{"formula": "C2H5N4Cl", "sg": "P21", "xc": "r2SCAN+rVV10", "nearest neighbours (H–N) [Å]": 1.03, "nearest neighbours (C–H) [Å]": 1.08, "nearest neighbours (N–N) [Å]": 1.31, "nearest neighbours (H–Cl) [Å]": 2.00}
{"formula": "InY2Si2", "sg": "Pbam", "xc": "r²SCAN", "nearest neighbours (Si–Si) [Å]": 2.35, "nearest neighbours (In–Si) [Å]": 2.87, "nearest neighbours (Y–Si) [Å]": 2.93}
{"formula": "MoW2B", "sg": "Cmcm", "xc": "r²SCAN", "nearest neighbours (W–B) [Å]": 2.30, "nearest neighbours (Mo–B) [Å]": 2.40}
{"formula": "GaAlSe2", "sg": "I4/mcm", "xc": "r²SCAN", "nearest neighbours (Al–Se) [Å]": 2.40, "nearest neighbours (Ga–Ga) [Å]": 3.10}
{"formula": "BiAgCaBa", "sg": "F-43m", "xc": "r2SCAN+rVV10", "nearest neighbours (Ba–Bi) [Å]": 3.47, "nearest neighbours (Ca–Ag) [Å]": 3.47}
{"formula": "CsSbSe2", "sg": "P21/c", "xc": "r2SCAN+rVV10", "nearest neighbours (Sb–Se) [Å]": 2.55, "nearest neighbours (Cs–Se) [Å]": 3.64}
{"formula": "AlIr4Y2Ge3", "sg": "P-4m2", "xc": "r²SCAN", "nearest neighbours (Ir–Ge) [Å]": 2.41, "nearest neighbours (Ir–Al) [Å]": 2.50, "nearest neighbours (Y–Ge) [Å]": 3.16}
{"formula": "CuLa5S8", "sg": "I-4", "xc": "r²SCAN", "nearest neighbours (Cu–S) [Å]": 2.70, "nearest neighbours (La–S) [Å]": 2.85}
{"formula": "CeAuAl3", "sg": "I4mm", "xc": "r²SCAN", "nearest neighbours (Au–Al) [Å]": 2.49, "nearest neighbours (Ce–Al) [Å]": 3.20}
{"formula": "FeMnZr2", "sg": "P4/mmm", "xc": "r²SCAN", "nearest neighbours (Zr–Fe) [Å]": 2.78, "nearest neighbours (Zr–Mn) [Å]": 2.91}
{"formula": "Pt2BiSe3", "sg": "P-3m1", "xc": "r2SCAN+rVV10", "nearest neighbours (Pt–Se) [Å]": 2.50, "nearest neighbours (Bi–Pt) [Å]": 2.82}
{"formula": "Zr3Ti3NiSb2", "sg": "P-62m", "xc": "r²SCAN", "nearest neighbours (Ti–Ni) [Å]": 2.51, "nearest neighbours (Zr–Ni) [Å]": 2.89, "nearest neighbours (Ti–Sb) [Å]": 2.93}
{"formula": "Sn2GaNi9", "sg": "P4/mmm", "xc": "r²SCAN", "nearest neighbours (Ni–Ga) [Å]": 2.48, "nearest neighbours (Ni–Ni) [Å]": 2.48, "nearest neighbours (Ni–Sn) [Å]": 2.58}
{"formula": "SnIn", "sg": "P4/mmm", "xc": "r²SCAN", "nearest neighbours (In–In) [Å]": 3.17, "nearest neighbours (Sn–Sn) [Å]": 3.17}
{"formula": "CdLi2Cl4", "sg": "Imma", "xc": "r²SCAN", "nearest neighbours (Li–Cl) [Å]": 2.38, "nearest neighbours (Cd–Cl) [Å]": 2.59}
{"formula": "SnNbTa4", "sg": "C2/m", "xc": "r²SCAN", "nearest neighbours (Ta–Ta) [Å]": 2.85, "nearest neighbours (Ta–Nb) [Å]": 2.86, "nearest neighbours (Ta–Sn) [Å]": 2.93}
{"formula": "V4CrMn5", "sg": "P4/mmm", "xc": "r²SCAN", "nearest neighbours (V–Mn) [Å]": 2.58, "nearest neighbours (Cr–Mn) [Å]": 2.63}
{"formula": "Ga2Co21B6", "sg": "Fm-3m", "xc": "r²SCAN", "nearest neighbours (Co–B) [Å]": 2.05, "nearest neighbours (Co–Co) [Å]": 2.34, "nearest neighbours (Co–Ga) [Å]": 2.37}
{"formula": "TiNa4O4", "sg": "P-1", "xc": "r²SCAN", "nearest neighbours (Ti–O) [Å]": 1.81, "nearest neighbours (Na–O) [Å]": 2.29}
{"formula": "Hf5AuSb3", "sg": "P63/mcm", "xc": "r²SCAN", "nearest neighbours (Hf–Au) [Å]": 2.80, "nearest neighbours (Hf–Hf) [Å]": 2.90, "nearest neighbours (Hf–Sb) [Å]": 2.94}
{"formula": "Zn2Ni6C", "sg": "P4/mmm", "xc": "r²SCAN", "nearest neighbours (Ni–C) [Å]": 1.84, "nearest neighbours (Ni–Ni) [Å]": 2.47, "nearest neighbours (Ni–Zn) [Å]": 2.48}
{"formula": "Rh2Mg3Sr2", "sg": "C2/m", "xc": "r²SCAN", "nearest neighbours (Mg–Rh) [Å]": 2.70, "nearest neighbours (Sr–Rh) [Å]": 3.11}
{"formula": "Rb4Ce3YSe8", "sg": "R-3m", "xc": "r2SCAN+rVV10", "nearest neighbours (Y–Se) [Å]": 2.91, "nearest neighbours (Ce–Se) [Å]": 2.98, "nearest neighbours (Rb–Se) [Å]": 3.42}
{"formula": "Nb3ZrB4", "sg": "Pmm2", "xc": "r²SCAN", "nearest neighbours (B–B) [Å]": 1.86, "nearest neighbours (Nb–B) [Å]": 2.40, "nearest neighbours (Zr–B) [Å]": 2.49}
{"formula": "Na2Ag2NpS4", "sg": "C2/m", "xc": "r²SCAN", "nearest neighbours (Ag–S) [Å]": 2.48, "nearest neighbours (Np–S) [Å]": 2.72, "nearest neighbours (Na–S) [Å]": 2.86}
{"formula": "PuNpO4", "sg": "R-3m", "xc": "r2SCAN+U", "nearest neighbours (Pu–O) [Å]": 2.33, "nearest neighbours (Np–O) [Å]": 2.34}
{"formula": "MnLi2Br6", "sg": "P-31m", "xc": "r2SCAN+U+rVV10", "nearest neighbours (Mn–Br) [Å]": 2.48, "nearest neighbours (Li–Br) [Å]": 2.66}
{"formula": "SmPr4N5", "sg": "I4", "xc": "r²SCAN", "nearest neighbours (Sm–N) [Å]": 2.44, "nearest neighbours (Pr–N) [Å]": 2.51}
{"formula": "Al2ZnPd2", "sg": "P4/mbm", "xc": "r²SCAN", "nearest neighbours (Pd–Al) [Å]": 2.53, "nearest neighbours (Pd–Zn) [Å]": 2.67}
{"formula": "In5ICl4", "sg": "C2/m", "xc": "r2SCAN+rVV10", "nearest neighbours (In–Cl) [Å]": 2.78, "nearest neighbours (In–I) [Å]": 3.37}
{"formula": "Al3CrSc3Ge2", "sg": "P-62m", "xc": "r²SCAN", "nearest neighbours (Al–Ge) [Å]": 2.60, "nearest neighbours (Cr–Al) [Å]": 2.60, "nearest neighbours (Sc–Cr) [Å]": 2.79}
{"formula": "ZrHo3K3S8", "sg": "R-3m", "xc": "r2SCAN+rVV10", "nearest neighbours (Zr–S) [Å]": 2.60, "nearest neighbours (Ho–S) [Å]": 2.71, "nearest neighbours (K–S) [Å]": 3.15}